Q: What does r²SCAN give for LaSbO2Se (Cmcm)?
A: The unit-cell volume (Z = 4) is 368.8 Å³.